compound & space group & theory & result \\
\hline
monoclinic Mn$_2$HfF$_8$ & C2/m & r2SCAN+U shifted to the HSE06 gap & static index of refraction (electronic only) 1.53; electronic contribution to the dielectric constant 2.33; refractive index at 589 nm 1.54; long-wavelength birefringence 0.021; birefringence Δn at 589 nm 0.022; constringence 73 \\
orthorhombic Cs$_2$Li$_2$TiSe$_4$ & C222 & r2SCAN+rVV10 shifted to the HSE06 gap & static index of refraction (electronic only) 2.12; electronic contribution to the dielectric constant 4.47; refractive index at 589 nm 2.25; long-wavelength birefringence 0.015; birefringence Δn at 589 nm 0.024; constringence 10 \\
triclinic SrHf$_7$O$_{15}$ & P$\bar{1}$ & r2SCAN shifted to the HSE06 gap & static index of refraction (electronic only) 2.04; electronic contribution to the dielectric constant 4.17; refractive index at 589 nm 2.07; long-wavelength birefringence 0.029; birefringence Δn at 589 nm 0.031; constringence 48 \\
K2LiNpS4 & P2/m & r2SCAN shifted to the HSE06 gap & static index of refraction (electronic only) 2.34; electronic contribution to the dielectric constant 5.46; refractive index at 589 nm 3.34; long-wavelength birefringence 0.390; birefringence Δn at 589 nm 1.943; photon energy hν at the 1 per micron onset of direct absorption 1.90 eV \\
triclinic C$_{36}$H$_{20}$N$_{10}$O$_{10}$Pb$_2$ & P$\bar{1}$ & r2SCAN+rVV10 shifted to the HSE06 gap & static index of refraction (electronic only) 1.93; electronic contribution to the dielectric constant 3.72; refractive index at 589 nm 2.01; long-wavelength birefringence 0.472; birefringence Δn at 589 nm 0.545; constringence 16 \\
hexagonal Ba$_6$AmCl$_2$F$_{12}$ & P$\bar{6}$ & r2SCAN shifted to the HSE06 gap & static index of refraction (electronic only) 1.64; electronic contribution to the dielectric constant 2.68; refractive index at 589 nm 1.66; long-wavelength birefringence 0.010; birefringence Δn at 589 nm 0.013; photon energy hν at the 1 per micron onset of direct absorption 3.74 eV \\
trigonal Rb$_3$CaSn$_2$Br$_9$ & P$\bar{3}$m1 & r2SCAN+rVV10 shifted to the HSE06 gap & static index of refraction (electronic only) 2.00; electronic contribution to the dielectric constant 3.99; refractive index at 589 nm 2.16; long-wavelength birefringence 0.001; birefringence Δn at 589 nm 0.005; photon energy hν at the 1 per micron onset of direct absorption 2.69 eV \\
monoclinic Cs$_3$CePu$_2$Te$_6$ & C2/m & r2SCAN+rVV10 shifted to the HSE06 gap & static index of refraction (electronic only) 2.32; electronic contribution to the dielectric constant 5.39; refractive index at 589 nm 2.50; long-wavelength birefringence 0.174; birefringence Δn at 589 nm 0.269; photon energy hν at the 1 per micron onset of direct absorption 2.34 eV \\
monoclinic CuTi(PO$_4$)$_2$ & P2$_1$/m & r2SCAN shifted to the HSE06 gap & static index of refraction (electronic only) 1.81; electronic contribution to the dielectric constant 3.29; refractive index at 589 nm 1.85; long-wavelength birefringence 0.057; birefringence Δn at 589 nm 0.070; constringence 30 \\
BaPdNp2S4 & Cmcm & r2SCAN shifted to the HSE06 gap & static index of refraction (electronic only) 2.95; electronic contribution to the dielectric constant 8.69; refractive index at 589 nm 3.08; long-wavelength birefringence 0.200; birefringence Δn at 589 nm 0.142; photon energy hν at the 1 per micron onset of direct absorption 0.98 eV \\
monoclinic KNa(SH)$_2$ & C2/m & r2SCAN+rVV10 shifted to the HSE06 gap & static index of refraction (electronic only) 1.77; electronic contribution to the dielectric constant 3.14; refractive index at 589 nm 1.81; long-wavelength birefringence 0.055; birefringence Δn at 589 nm 0.054; constringence 27 \\
VMoO5 & P4/n & r2SCAN+U+rVV10 shifted to the HSE06 gap & static index of refraction (electronic only) 2.20; electronic contribution to the dielectric constant 4.86; refractive index at 589 nm 2.29; long-wavelength birefringence 0.075; birefringence Δn at 589 nm 0.061; constringence 17 \\
RbNbO3 & P4mm & r2SCAN shifted to the HSE06 gap & static index of refraction (electronic only) 1.96; electronic contribution to the dielectric constant 3.85; refractive index at 589 nm 2.02; long-wavelength birefringence 0.072; birefringence Δn at 589 nm 0.101; constringence 24 \\
orthorhombic CsAlH$_4$ & - & r2SCAN shifted to the HSE06 gap & static index of refraction (electronic only) 1.58; electronic contribution to the dielectric constant 2.51; refractive index at 589 nm 1.61; long-wavelength birefringence 0.003; birefringence Δn at 589 nm 0.003; constringence 32 \\
monoclinic K$_3$GdF$_6$ & P2$_1$/c & r2SCAN shifted to the HSE06 gap & static index of refraction (electronic only) 1.40; electronic contribution to the dielectric constant 1.97; refractive index at 589 nm 1.41; long-wavelength birefringence 0.006; birefringence Δn at 589 nm 0.006; constringence 100 \\
rhombohedral TeSe$_2$ & R$\bar{3}$m & r2SCAN+rVV10 shifted to the HSE06 gap & static index of refraction (electronic only) 4.66; electronic contribution to the dielectric constant 21.7; refractive index at 589 nm 5.54; long-wavelength birefringence 0.475; birefringence Δn at 589 nm 0.339; photon energy hν at the 1 per micron onset of direct absorption 0.85 eV \\
CsNaPuF6 & P-31c & r2SCAN shifted to the HSE06 gap & static index of refraction (electronic only) 1.41; electronic contribution to the dielectric constant 1.98; refractive index at 589 nm 1.42; long-wavelength birefringence 0.024; birefringence Δn at 589 nm 0.026; constringence 74 \\
monoclinic Li$_3$LaY$_2$Te$_6$ & C2/m & r2SCAN+rVV10 shifted to the HSE06 gap & static index of refraction (electronic only) 2.73; electronic contribution to the dielectric constant 7.47; refractive index at 589 nm 3.11; long-wavelength birefringence 0.101; birefringence Δn at 589 nm 0.183; photon energy hν at the 1 per micron onset of direct absorption 2.69 eV \\
triclinic TbWO$_4$Br & P$\bar{1}$ & r2SCAN shifted to the HSE06 gap & static index of refraction (electronic only) 1.95; electronic contribution to the dielectric constant 3.81; refractive index at 589 nm 2.00; long-wavelength birefringence 0.109; birefringence Δn at 589 nm 0.119; constringence 31 \\
tetragonal PbAu$_2$S$_4$ & I4$_1$/a & r2SCAN shifted to the HSE06 gap & static index of refraction (electronic only) 3.35; electronic contribution to the dielectric constant 11.2; refractive index at 589 nm 3.84; long-wavelength birefringence 0.544; birefringence Δn at 589 nm 0.936; photon energy hν at the 1 per micron onset of direct absorption 1.11 eV \\
rhombohedral Cs$_2$LiAl$_3$F$_{12}$ & R$\bar{3}$m & r2SCAN shifted to the HSE06 gap & static index of refraction (electronic only) 1.44; electronic contribution to the dielectric constant 2.06; refractive index at 589 nm 1.44; long-wavelength birefringence 0.002; birefringence Δn at 589 nm 0.002; constringence 110 \\
orthorhombic MoP$_2$O$_8$ & P2$_1$2$_1$2 & r2SCAN+rVV10 shifted to the HSE06 gap & static index of refraction (electronic only) 1.81; electronic contribution to the dielectric constant 3.26; refractive index at 589 nm 1.84; long-wavelength birefringence 0.016; birefringence Δn at 589 nm 0.018; constringence 38 \\
rhombohedral K$_6$TeO$_6$ & R$\bar{3}$ & r2SCAN shifted to the HSE06 gap & static index of refraction (electronic only) 1.69; electronic contribution to the dielectric constant 2.85; refractive index at 589 nm 1.72; long-wavelength birefringence 0.024; birefringence Δn at 589 nm 0.029; constringence 29 \\
monoclinic InIrF$_6$ & C2/m & r2SCAN shifted to the HSE06 gap with spin–orbit coupling & static index of refraction (electronic only) 1.66; electronic contribution to the dielectric constant 2.77; refractive index at 589 nm 1.69; long-wavelength birefringence 0.144; birefringence Δn at 589 nm 0.168; constringence 32 \\